DFT results

## Ga2Si2O7 (#14)
DFT (r2SCAN) results
electrons per atom (filled shells, O 2p): 5.1
band centre from the valence band top (filled shells, O 2p): -2.59 eV

## CrMn4Co10Ge5 (#166)
DFT (r2SCAN) results
electrons per atom (filled shells, Cr 3d): 5.2
band centre from the Fermi level (filled shells, Cr 3d): -1.94 eV
electrons per atom (filled shells, Mn 3d): 5.8
band centre from the Fermi level (filled shells, Mn 3d): -2.40 eV
electrons per atom (filled shells, Co 3d): 8.0
band centre from the Fermi level (filled shells, Co 3d): -1.99 eV

## Rb2CeSnSe4 (#10)
r²SCAN+rVV10 results
electrons per atom (filled shells, Rb 4p): 6.0
band centre from the valence band top (filled shells, Rb 4p): -11.26 eV
electrons per atom (filled shells, Ce 5d): 2.1
electrons per atom (filled shells, Ce 4f): 1.0
band centre from the valence band top (filled shells, Ce 4f): -1.16 eV
electrons per atom (filled shells, Sn 5s): 1.9

## SrY2Ag2 (#127)
DFT (r2SCAN) results
electrons per atom (filled shells, Y 4d): 2.1
band centre from the Fermi level (filled shells, Y 4d): -1.47 eV
electrons per atom (filled shells, Ag 4d): 9.8
band centre from the Fermi level (filled shells, Ag 4d): -5.24 eV

## Sr4Ge2Bi5 (#10)
r²SCAN+rVV10 results
electrons per atom (filled shells, Bi 6p): 3.8
band centre from the Fermi level (filled shells, Bi 6p): -2.29 eV

## CaBi2MnO6 (#146)
r²SCAN+U results
electrons per atom (filled shells, Bi 6s): 1.8
band centre from the valence band top (filled shells, Bi 6s): -8.56 eV
electrons per atom (filled shells, Bi 6p): 1.4
band centre from the valence band top (filled shells, Bi 6p): -3.49 eV
electrons per atom (filled shells, Mn 3d): 4.8
band centre from the valence band top (filled shells, Mn 3d): -3.96 eV

## BaAgF4 (I4/mcm)
DFT (r2SCAN) results
electrons per atom (filled shells, Ag 4d): 9.3
band centre from the valence band top (filled shells, Ag 4d): -2.52 eV
electrons per atom (filled shells, Ba 5p): 5.9
band centre from the valence band top (filled shells, Ba 5p): -9.76 eV
electrons per atom (filled shells, F 2p): 5.7
band centre from the valence band top (filled shells, F 2p): -2.81 eV

## La2Cu (#63)
DFT (r2SCAN) results
electrons per atom (filled shells, La 5d): 2.4
band centre from the Fermi level (filled shells, La 5d): -1.30 eV
electrons per atom (filled shells, La 4f): 0.1
band centre from the Fermi level (filled shells, La 4f): -1.04 eV
electrons per atom (filled shells, Cu 3d): 9.7
band centre from the Fermi level (filled shells, Cu 3d): -3.01 eV

## PdSn3 (#64)
DFT (r2SCAN) results
electrons per atom (filled shells, Pd 4d): 9.3
band centre from the Fermi level (filled shells, Pd 4d): -3.79 eV
electrons per atom (filled shells, Sn 5s): 1.6
band centre from the Fermi level (filled shells, Sn 5s): -7.01 eV
electrons per atom (filled shells, Sn 5p): 2.4
band centre from the Fermi level (filled shells, Sn 5p): -3.51 eV

## Pr(ClO3)3·2H2O (P212121)
r²SCAN+rVV10 results
electrons per atom (filled shells, Pr 5d): 1.1
band centre from the valence band top (filled shells, Pr 5d): -4.38 eV
electrons per atom (filled shells, H 1s): 0.4
band centre from the valence band top (filled shells, H 1s): -6.73 eV
electrons per atom (filled shells, Cl 3p): 2.4
band centre from the valence band top (filled shells, Cl 3p): -6.87 eV

## Nb2Ru3Al (Cmmm)
DFT (r2SCAN) results
electrons per atom (filled shells, Nb 4d): 4.0
band centre from the Fermi level (filled shells, Nb 4d): -3.70 eV
electrons per atom (filled shells, Ru 4d): 7.3
band centre from the Fermi level (filled shells, Ru 4d): -3.43 eV
electrons per atom (filled shells, Al 3p): 2.2
band centre from the Fermi level (filled shells, Al 3p): -4.08 eV

## Sr5Sb3F (#140)
r²SCAN+rVV10 results
electrons per atom (filled shells, Sb 5s): 1.8
band centre from the valence band top (filled shells, Sb 5s): -8.45 eV
electrons per atom (filled shells, Sb 5p): 4.9
band centre from the valence band top (filled shells, Sb 5p): -1.60 eV
electrons per atom (filled shells, F 2p): 5.8
band centre from the valence band top (filled shells, F 2p): -7.36 eV

## Ti4Pd3Au2 (#12)
DFT (r2SCAN) results
electrons per atom (filled shells, Ti 3d): 2.8
band centre from the Fermi level (filled shells, Ti 3d): -1.76 eV
electrons per atom (filled shells, Pd 4d): 9.2
band centre from the Fermi level (filled shells, Pd 4d): -3.46 eV
electrons per atom (filled shells, Au 5d): 9.5
band centre from the Fermi level (filled shells, Au 5d): -5.42 eV

## ScIrPdSn (#216)
DFT (r2SCAN) results
electrons per atom (filled shells, Sc 3d): 1.8
band centre from the Fermi level (filled shells, Sc 3d): -2.86 eV
electrons per atom (filled shells, Ir 5d): 8.2
band centre from the Fermi level (filled shells, Ir 5d): -2.79 eV
electrons per atom (filled shells, Pd 4d): 9.3
band centre from the Fermi level (filled shells, Pd 4d): -3.64 eV

## PrPtSn (#189)
DFT (r2SCAN) results
electrons per atom (filled shells, Pr 5d): 2.2
band centre from the Fermi level (filled shells, Pr 5d): -2.85 eV
electrons per atom (filled shells, Pt 5d): 9.0
band centre from the Fermi level (filled shells, Pt 5d): -3.64 eV
electrons per atom (filled shells, Sn 5s): 1.4
band centre from the Fermi level (filled shells, Sn 5s): -7.92 eV

## Gd3YO6 (R-3)
DFT (r2SCAN) results
electrons per atom (filled shells, O 2p): 4.9
band centre from the valence band top (filled shells, O 2p): -1.40 eV

## KLi2CeBr6 (#146)
r²SCAN+U results
electrons per atom (filled shells, K 3p): 6.0
band centre from the valence band top (filled shells, K 3p): -12.80 eV
electrons per atom (filled shells, Ce 5d): 1.6
electrons per atom (filled shells, Ce 4f): 1.2
band centre from the valence band top (filled shells, Ce 4f): -0.12 eV
electrons per atom (filled shells, Br 4p): 5.6

## Ba2Pd3AuIn4 (#115)
DFT (r2SCAN) results
electrons per atom (filled shells, Ba 5p): 6.0
band centre from the Fermi level (filled shells, Ba 5p): -13.71 eV
electrons per atom (filled shells, Pd 4d): 9.4
band centre from the Fermi level (filled shells, Pd 4d): -2.88 eV
electrons per atom (filled shells, Au 5d): 9.7
band centre from the Fermi level (filled shells, Au 5d): -4.84 eV

## Ta3WMn2 (#123)
DFT (r2SCAN) results
electrons per atom (filled shells, Ta 5d): 4.0
band centre from the Fermi level (filled shells, Ta 5d): -2.62 eV
electrons per atom (filled shells, W 5d): 5.0
band centre from the Fermi level (filled shells, W 5d): -2.39 eV
electrons per atom (filled shells, Mn 3d): 5.9
band centre from the Fermi level (filled shells, Mn 3d): -1.80 eV

## YTiF7 (#14)
DFT (r2SCAN) results
electrons per atom (filled shells, Y 4d): 0.9
band centre from the valence band top (filled shells, Y 4d): -2.35 eV
electrons per atom (filled shells, Ti 3d): 1.7
band centre from the valence band top (filled shells, Ti 3d): -3.00 eV
electrons per atom (filled shells, F 2p): 5.5
band centre from the valence band top (filled shells, F 2p): -1.63 eV

## Y3ScPd12 (#123)
DFT (r2SCAN) results
electrons per atom (filled shells, Y 4d): 2.0
band centre from the Fermi level (filled shells, Y 4d): -2.78 eV
electrons per atom (filled shells, Sc 3d): 1.7
band centre from the Fermi level (filled shells, Sc 3d): -2.56 eV
electrons per atom (filled shells, Pd 4d): 9.4
band centre from the Fermi level (filled shells, Pd 4d): -2.59 eV

## Sr6SbP2Cl3 (C2/m)
r²SCAN+rVV10 results
electrons per atom (filled shells, Sb 5s): 1.7
band centre from the valence band top (filled shells, Sb 5s): -7.97 eV
electrons per atom (filled shells, Sb 5p): 5.0
band centre from the valence band top (filled shells, Sb 5p): -1.01 eV
electrons per atom (filled shells, P 3p): 5.0
band centre from the valence band top (filled shells, P 3p): -1.29 eV

## Ca3InSb3 (#62)
r²SCAN+rVV10 results
electrons per atom (filled shells, In 5s): 1.1
band centre from the valence band top (filled shells, In 5s): -6.65 eV
electrons per atom (filled shells, In 5p): 2.1
electrons per atom (filled shells, Sb 5s): 1.7
band centre from the valence band top (filled shells, Sb 5s): -9.04 eV
electrons per atom (filled shells, Sb 5p): 4.5

## La2Ga6Sn (#164)
DFT (r2SCAN) results
electrons per atom (filled shells, Ga 4p): 2.0
band centre from the Fermi level (filled shells, Ga 4p): -3.40 eV
electrons per atom (filled shells, Sn 5s): 1.2
band centre from the Fermi level (filled shells, Sn 5s): -7.88 eV
electrons per atom (filled shells, Sn 5p): 2.4
band centre from the Fermi level (filled shells, Sn 5p): -3.72 eV

## ZrAu4 (Pnma)
DFT (r2SCAN) results
electrons per atom (filled shells, Zr 4d): 3.1
band centre from the Fermi level (filled shells, Zr 4d): -3.10 eV
electrons per atom (filled shells, Au 5d): 9.6
band centre from the Fermi level (filled shells, Au 5d): -4.93 eV

## Ba6IrAu3 (#14)
DFT (r2SCAN) results
electrons per atom (filled shells, Ba 5p): 6.0
band centre from the Fermi level (filled shells, Ba 5p): -14.14 eV
electrons per atom (filled shells, Ir 5d): 8.9
band centre from the Fermi level (filled shells, Ir 5d): -1.92 eV
electrons per atom (filled shells, Au 5d): 9.9
band centre from the Fermi level (filled shells, Au 5d): -4.51 eV

## Y2CoGe3 (Cm)
DFT (r2SCAN) results
electrons per atom (filled shells, Ge 4p): 2.8
band centre from the Fermi level (filled shells, Ge 4p): -3.06 eV

## Rb5NbO4F2 (#38)
DFT (r2SCAN) results
electrons per atom (filled shells, F 2p): 5.9
band centre from the valence band top (filled shells, F 2p): -1.70 eV

## Y8MgC4 (#12)
DFT (r2SCAN) results
electrons per atom (filled shells, Y 4d): 1.9
electrons per atom (filled shells, C 2p): 3.4
band centre from the Fermi level (filled shells, C 2p): -2.01 eV

## Tl6RuF12 (#2)
DFT (r2SCAN) results
electrons per atom (filled shells, F 2p): 5.6
band centre from the valence band top (filled shells, F 2p): -4.12 eV

## Sc2Se (#164)
DFT (r2SCAN) results
electrons per atom (filled shells, Sc 3d): 1.9
band centre from the Fermi level (filled shells, Sc 3d): -1.89 eV
electrons per atom (filled shells, Se 4p): 4.7
band centre from the Fermi level (filled shells, Se 4p): -4.89 eV

## Sc2Rh5SnB2 (#127)
DFT (r2SCAN) results
electrons per atom (filled shells, Sc 3d): 1.7
band centre from the Fermi level (filled shells, Sc 3d): -2.94 eV
electrons per atom (filled shells, Rh 4d): 8.3
band centre from the Fermi level (filled shells, Rh 4d): -3.31 eV
electrons per atom (filled shells, Sn 5s): 1.3
band centre from the Fermi level (filled shells, Sn 5s): -8.88 eV